{"compound": "Ta2PtPd", "space_group": "Amm2, No. 38", "method": "MACE-MPA-0 (machine-learned potential)", "lowest optical phonon at the zone centre (negative if imaginary) [cm⁻¹]": 59.32}
{"compound": "Ca3LaGa4", "space_group": "P4/mmm, No. 123", "method": "r2SCAN", "absorption of a small sphere in water (400 to 700 nm) [μm²/μm³]": 18, "absorption of a small sphere in water (700 to 1350 nm) [μm²/μm³]": 6.2}
{"compound": "VTe", "space_group": "P4/nmm, No. 129", "method": "r²SCAN+rVV10", "hole mass (in the ab plane) [m_e]": 0.61, "hole mass (along c) [m_e]": 0.25}
{"compound": "Y2B3C", "space_group": "Pmm2", "method": "r2SCAN", "mean Bader charge (Y) [e]": 1.51, "mean Bader charge (B) [e]": -0.35, "mean Bader charge (C) [e]": -1.97}
{"compound": "Cr2Ti2O7", "space_group": "P2_1/c, No. 14", "method": "r²SCAN+U", "formation energy [eV/atom]": -2.83}
{"compound": "Y4PtPSe2", "space_group": "P2/m", "method": "r2SCAN", "volume [Å³/atom]": 24.1}
{"compound": "Na2NiO2", "space_group": "Cmc2_1, No. 36", "method": "r²SCAN and r²SCAN+U", "remark": "signs depend on the cell's orientation", "electrons' part of the Pockels coefficient (r51) [pm/V]": -0.61, "electrons' part of the Pockels coefficient (r13) [pm/V]": -0.45}
{"compound": "Ca2Ir2Zn3Sn", "space_group": "Cm, No. 8", "method": "r2SCAN", "plasma frequency [eV]": 3.75, "rms Fermi velocity [×10⁵ m/s]": 4.58, "resistivity times mean free path [×10⁻¹⁶ Ω m²]": 18.1, "lowest plasma frequency [eV]": 1.77, "highest plasma frequency [eV]": 4.53, "resistivity times mean free path along best axis [×10⁻¹⁶ Ω m²]": 11.9}
{"compound": "RuAs3O9", "space_group": "P-1", "method": "r2SCAN", "Curie Weiss temperature [K]": -12}
{"compound": "stannite Cu2ZnGeSe4", "space_group": "I-42m", "system": "Zn vacancy, in the growth that favours it most", "method": "r²SCAN with HSE06 band edges", "remark": "further charges may be stable", "formation energy with Fermi level in mid gap [eV]": 0.88}
{"compound": "TiP2O6F2", "space_group": "P-3m1, No. 164", "method": "rVV10", "lowest optical phonon at the zone centre (negative if imaginary) [cm⁻¹]": -56.27}
{"compound": "Mg3HgS4", "space_group": "P-43m", "method": "r2SCAN", "elastic constant (C11) [GPa]": 73.5, "elastic constant (C12) [GPa]": 52.2, "elastic constant (C44) [GPa]": 28.7}
{"compound": "C16H10O5", "space_group": "Pc, No. 7", "method": "r²SCAN+rVV10", "volume [Å³/atom]": 9.6}
{"compound": "AuTlBr4", "space_group": "C2/m", "system": "-2.25% biaxial strain in the (010) plane", "method": "rVV10", "lowest optical phonon at the zone centre (negative if imaginary) [cm⁻¹]": 38.50}
{"compound": "Fe2O3", "space_group": "Cmcm, No. 63", "system": "(010) surface", "method": "r2SCAN", "surface energy [J/m2]": 0.68, "observed": "Fe2O3 (haematite, R-3c): mean surface energy = 1.357 J/m² (surface free energy in vacuo)"}
{"compound": "CaAsN", "space_group": "P2_1/m, No. 11", "method": "HSE06", "lowest optical phonon at the zone centre (negative if imaginary) [cm⁻¹]": 87.93}
{"compound": "AsS2", "space_group": "C2/m, No. 12", "method": "GW (G0W0@r²SCAN)", "calculated band gap [eV]": 1.63}
{"compound": "TbRu2B2", "space_group": "I4/mmm, No. 139", "system": "-1.5% [110] uniaxial strain, lateral dimensions fixed", "method": "r2SCAN", "density of states within about 0.2 eV of the Fermi level [states/eV per atom]": 1.240, "spin polarisation near the Fermi level [%]": -61.99, "largest spin moment on one atom [μB]": 6.001}
{"compound": "BaAg2HfS4", "space_group": "I222, No. 23", "method": "r2SCAN", "refractive indices for light polarised (along a)": 2.514, "refractive indices for light polarised (along b)": 2.489, "refractive indices for light polarised (along c)": 2.421}
{"compound": "Fe6WO12", "space_group": "R-3, No. 148", "method": "r2SCAN", "largest atomic moment [μB]": 3.79, "magnetisation [T]": 0.00, "lead of parallel spins over the best other order [meV per magnetic atom]": -187}
{"compound": "LiH2SeI", "space_group": "P2_1, No. 4", "method": "r²SCAN+D4", "volume [Å³/atom]": 23.8}
{"compound": "PdCuZn6", "space_group": "C2/m", "method": "r2SCAN", "width of hyperbolic range [eV]": 0.00, "mean interband ε2 from 800 to 2500 nm": 33}
{"compound": "Mg2SiO4", "space_group": "Fd-3m", "system": "interstitial Mg", "method": "HSE06", "remark": "further charges may be stable", "transition level above valence band (+2/+1) [eV]": 5.15, "transition level below conduction band (+2/+1) [eV]": 1.83}
{"compound": "Y3IrIn3Si2", "space_group": "P-62m, No. 189", "method": "r2SCAN", "interband ε2 (3 eV)": 20, "interband ε2 (5 eV)": 8.1}